First-principles data

formula  symmetry  functional  result
C8H5FeNO2S  P-1  r2SCAN+rVV10  V_zz(S) 21.1 ×10²¹ V/m²; (V_xx − V_yy)/V_zz at the S site 0.88; S quadrupolar coupling magnitude 35.4 MHz; highest nuclear quadrupole resonance frequency of sulfur 19.8 MHz
Sr2Sb2S5  Ima2  r2SCAN+rVV10  V_zz(Sr) -4.79 ×10²¹ V/m²; (V_xx − V_yy)/V_zz at the Sr site 0.50; Sr quadrupolar coupling magnitude 35.3 MHz; highest nuclear quadrupole resonance frequency of strontium 5.77 MHz
Zr-Cu-Al compound Zr6Cu5Al  Immm  DFT-r2SCAN  V_zz(Al) -0.42 ×10²¹ V/m²; (V_xx − V_yy)/V_zz at the Al site 0.43; Al quadrupolar coupling magnitude 1.50 MHz; highest nuclear quadrupole resonance frequency of aluminum 0.434 MHz
ordered Sn0.25Ge0.75Cl2  P1  r2SCAN+rVV10  V_zz(Sn) -17.2 ×10²¹ V/m²; (V_xx − V_yy)/V_zz at the Sn site 0.29
C10H12CdN2O8S2  P21/c  r2SCAN+rVV10  V_zz(S) 0.83 ×10²¹ V/m²; (V_xx − V_yy)/V_zz at the S site 0.50; S quadrupolar coupling magnitude 1.40 MHz; highest nuclear quadrupole resonance frequency of sulfur 0.727 MHz
thallium nickel ruthenium oxide TlNiRu2O8  C2/m  r2SCAN+U  V_zz(Ru) -2.84 ×10²¹ V/m²; (V_xx − V_yy)/V_zz at the Ru site 0.51; Ru quadrupolar coupling magnitude 31.5 MHz; highest nuclear quadrupole resonance frequency of ruthenium 9.05 MHz
Y-Co-Zn compound YCo2Zn10  Fmmm  DFT-r2SCAN  V_zz(Y) -5.83 ×10²¹ V/m²; (V_xx − V_yy)/V_zz at the Y site 0.14; V_zz(Co) 2.50 ×10²¹ V/m²; (V_xx − V_yy)/V_zz at the Co site 0.14; Co quadrupolar coupling magnitude 25.3 MHz; highest nuclear quadrupole resonance frequency of cobalt 5.42 MHz
francium molybdenum bromide FrMoBr6  C2/c  r2SCAN+U+rVV10  V_zz(Fr) -5.13 ×10²¹ V/m²; (V_xx − V_yy)/V_zz at the Fr site 0.56; V_zz(Mo) 11.4 ×10²¹ V/m²; (V_xx − V_yy)/V_zz at the Mo site 0.71; Mo quadrupolar coupling magnitude 6.06 MHz; highest nuclear quadrupole resonance frequency of molybdenum 1.68 MHz
K2GeTeO6  R3  DFT-r2SCAN  V_zz(Ge) 0.55 ×10²¹ V/m²; (V_xx − V_yy)/V_zz at the Ge site 0.00; Ge quadrupolar coupling magnitude 2.60 MHz; highest nuclear quadrupole resonance frequency of germanium 0.434 MHz; V_zz(Te) 1.51 ×10²¹ V/m²; (V_xx − V_yy)/V_zz at the Te site 0.00
SnSb2O3Br2  P21/m  r2SCAN+rVV10  V_zz(Sn) -19.6 ×10²¹ V/m²; (V_xx − V_yy)/V_zz at the Sn site 0.43; V_zz(Sb) -39.3 ×10²¹ V/m²; (V_xx − V_yy)/V_zz at the Sb site 0.33; Sb quadrupolar coupling magnitude 515 MHz; highest nuclear quadrupole resonance frequency of antimony 151 MHz
Ca-Sc-Rh compound CaSc3Rh4  R-3m  DFT-r2SCAN  V_zz(Ca) 0.18 ×10²¹ V/m²; (V_xx − V_yy)/V_zz at the Ca site 0.00; Ca quadrupolar coupling magnitude 0.174 MHz; highest nuclear quadrupole resonance frequency of calcium 0.037 MHz
strontium beryllium hafnium sulfide Sr2BeHfS5  Cmc21  DFT-r2SCAN  V_zz(Be) -0.33 ×10²¹ V/m²; (V_xx − V_yy)/V_zz at the Be site 0.92; Be quadrupolar coupling magnitude 0.424 MHz; highest nuclear quadrupole resonance frequency of beryllium 0.239 MHz; V_zz(Hf) -19.1 ×10²¹ V/m²; (V_xx − V_yy)/V_zz at the Hf site 0.25
rhodium gallium arsenide Rh5Ga2As  Pbam  DFT-r2SCAN  V_zz(Ga) 6.71 ×10²¹ V/m²; (V_xx − V_yy)/V_zz at the Ga site 0.01; Ga quadrupolar coupling magnitude 27.7 MHz; highest nuclear quadrupole resonance frequency of gallium 13.9 MHz; V_zz(As) 10.0 ×10²¹ V/m²; (V_xx − V_yy)/V_zz at the As site 0.03
strontium rhodium oxide Sr3Rh2O7  I4/mmm  DFT-r2SCAN  V_zz(Rh) -3.30 ×10²¹ V/m²; (V_xx − V_yy)/V_zz at the Rh site 0.00
gold scandium oxide AuScO2  R-3m  DFT-r2SCAN  V_zz(Sc) 4.51 ×10²¹ V/m²; (V_xx − V_yy)/V_zz at the Sc site 0.00; Sc quadrupolar coupling magnitude 24.0 MHz; highest nuclear quadrupole resonance frequency of scandium 5.14 MHz; V_zz(O) 7.57 ×10²¹ V/m²; (V_xx − V_yy)/V_zz at the O site 0.00
Ag2SnSiS4  Pmn21  DFT-r2SCAN  V_zz(Ag) -4.24 ×10²¹ V/m²; (V_xx − V_yy)/V_zz at the Ag site 0.96; V_zz(Sn) -11.1 ×10²¹ V/m²; (V_xx − V_yy)/V_zz at the Sn site 0.00; V_zz(Si) 1.29 ×10²¹ V/m²; (V_xx − V_yy)/V_zz at the Si site 0.88
potassium thallium tin fluoride KTlSnF6  P-31c  DFT-r2SCAN  V_zz(K) 1.76 ×10²¹ V/m²; (V_xx − V_yy)/V_zz at the K site 0.00; K quadrupolar coupling magnitude 2.56 MHz; highest nuclear quadrupole resonance frequency of potassium 1.28 MHz; V_zz(Tl) 6.00 ×10²¹ V/m²; (V_xx − V_yy)/V_zz at the Tl site 0.00
CuNi2O4  Fd-3m  r2SCAN+U  V_zz(Cu) 0.00 ×10²¹ V/m²; V_zz(Ni) 0.02 ×10²¹ V/m²; V_zz(O) 1.90 ×10²¹ V/m²; (V_xx − V_yy)/V_zz at the O site 0.00; O quadrupolar coupling magnitude 1.18 MHz; highest nuclear quadrupole resonance frequency of oxygen 0.353 MHz
Ca-Ni-Cu compound Ca3Ni8Cu  R-3m  DFT-r2SCAN  V_zz(Cu) -6.33 ×10²¹ V/m²; (V_xx − V_yy)/V_zz at the Cu site 0.00; Cu quadrupolar coupling magnitude 33.7 MHz; highest nuclear quadrupole resonance frequency of copper 16.8 MHz
lanthanum palladium platinum antimonide La2PdPtSb2  P3m1  r2SCAN+rVV10  V_zz(Pd) 14.0 ×10²¹ V/m²; (V_xx − V_yy)/V_zz at the Pd site 0.00; Pd quadrupolar coupling magnitude 223 MHz; highest nuclear quadrupole resonance frequency of palladium 66.8 MHz
calcium rhodium silicide Ca2Rh12Si7  P-3  DFT-r2SCAN  V_zz(Ca) -0.59 ×10²¹ V/m²; (V_xx − V_yy)/V_zz at the Ca site 0.00; Ca quadrupolar coupling magnitude 0.579 MHz; highest nuclear quadrupole resonance frequency of calcium 0.124 MHz
rhodium iridium oxide Rh2IrO6  P42/mnm  DFT-r2SCAN  V_zz(Rh) -4.05 ×10²¹ V/m²; (V_xx − V_yy)/V_zz at the Rh site 0.82
C23H29O4P  P1  r2SCAN+rVV10  V_zz(P) 5.68 ×10²¹ V/m²; (V_xx − V_yy)/V_zz at the P site 0.37
Fr6I5Cl  C2/m  r2SCAN+rVV10  V_zz(Cl) 0.27 ×10²¹ V/m²; (V_xx − V_yy)/V_zz at the Cl site 0.11; Cl quadrupolar coupling magnitude 0.527 MHz; highest nuclear quadrupole resonance frequency of chlorine 0.264 MHz
CsRbSiTeSeS  C2/m  r2SCAN+rVV10  V_zz(Cs) 3.66 ×10²¹ V/m²; (V_xx − V_yy)/V_zz at the Cs site 0.65; Cs quadrupolar coupling magnitude 0.304 MHz; highest nuclear quadrupole resonance frequency of cesium 0.062 MHz; V_zz(Rb) 3.32 ×10²¹ V/m²; (V_xx − V_yy)/V_zz at the Rb site 0.84
C15H14F2N2O  P21212  r2SCAN+rVV10  V_zz(O) -12.1 ×10²¹ V/m²; (V_xx − V_yy)/V_zz at the O site 0.91; O quadrupolar coupling magnitude 7.48 MHz; highest nuclear quadrupole resonance frequency of oxygen 2.01 MHz; V_zz(N) -9.37 ×10²¹ V/m²; (V_xx − V_yy)/V_zz at the N site 0.27
KTlCdGeTe4  I222  r2SCAN+rVV10  V_zz(Cd) -3.33 ×10²¹ V/m²; (V_xx − V_yy)/V_zz at the Cd site 0.03; V_zz(Ge) 0.46 ×10²¹ V/m²; (V_xx − V_yy)/V_zz at the Ge site 0.56; Ge quadrupolar coupling magnitude 2.16 MHz; highest nuclear quadrupole resonance frequency of germanium 0.351 MHz
C10H12La2O16  P21/c  r2SCAN+rVV10  V_zz(La) 9.16 ×10²¹ V/m²; (V_xx − V_yy)/V_zz at the La site 0.78; La quadrupolar coupling magnitude 45.6 MHz; highest nuclear quadrupole resonance frequency of lanthanum 9.15 MHz
copper indium telluride Cu3InTe4  P-4m2  r2SCAN+rVV10  V_zz(In) -2.97 ×10²¹ V/m²; (V_xx − V_yy)/V_zz at the In site 0.00; In quadrupolar coupling magnitude 55.5 MHz; highest nuclear quadrupole resonance frequency of indium 9.24 MHz
ordered LaSe0.75S0.25  Cmmm  r2SCAN+rVV10  V_zz(S) 0.14 ×10²¹ V/m²; (V_xx − V_yy)/V_zz at the S site 0.40; S quadrupolar coupling magnitude 0.233 MHz; highest nuclear quadrupole resonance frequency of sulfur 0.120 MHz
CsPbPaS4  Imma  r2SCAN+rVV10  V_zz(Cs) 6.42 ×10²¹ V/m²; (V_xx − V_yy)/V_zz at the Cs site 0.70; Cs quadrupolar coupling magnitude 0.532 MHz; highest nuclear quadrupole resonance frequency of cesium 0.108 MHz; V_zz(Pb) 13.3 ×10²¹ V/m²; (V_xx − V_yy)/V_zz at the Pb site 0.24
Mg-Mn-Sn compound MgMnSn4  I4/mcm  DFT-r2SCAN  V_zz(Mg) -1.11 ×10²¹ V/m²; (V_xx − V_yy)/V_zz at the Mg site 0.00; Mg quadrupolar coupling magnitude 5.36 MHz; highest nuclear quadrupole resonance frequency of magnesium 1.61 MHz; V_zz(Mn) 1.54 ×10²¹ V/m²; (V_xx − V_yy)/V_zz at the Mn site 0.00